Simulation summary

[r2SCAN+rVV10] Y3NCl6 [P-1]: total spin moment per formula unit = 0.00 μB
[optB86b-vdW] Au2V [Cmcm, orthorhombic]: net moment = 0.00 μB per formula unit
[DFT-r2SCAN] Cl2F2HgRb2 [I4/mmm, tetragonal]: total magnetic moment = 0.00 μB per formula unit
[DFT-r2SCAN] Mg2Si2Sm [P4/mmm, tetragonal] (remark: 4f moments left out): magnetic moment per formula unit = 0.00 μB
[DFT-r2SCAN] Sr2NCl [R-3m]: net magnetic moment = 0.00 μB/formula unit
[DFT-r2SCAN] Cu3Nb4ScZr [Fmmm, orthorhombic]: total spin moment = 0.00 μB/formula unit
[DFT-r2SCAN] La3O14SnV5 [C2, monoclinic] (remark: another spin order may be lower): net magnetic moment = 2.00 μB per formula unit
[DFT-r2SCAN] CrPt2 [P4/mmm, tetragonal]: total magnetic moment per formula unit = 0.00 μB
[DFT-r2SCAN] N2ZnZr [Pmc21, orthorhombic]: total spin moment = 0.00 μB per formula unit
[DFT-PBEsol] Sr2HfMnO6 [P4/mmm] (remark: not the ground state): net magnetic moment = 3.04 μB per formula unit
[DFT-r2SCAN] TiMn6Ir6 [Cmmm]: total magnetic moment per formula unit = 0.00 μB
[MS2] SrMgAg2 [P63/mmc]: net moment = 0.00 μB per formula unit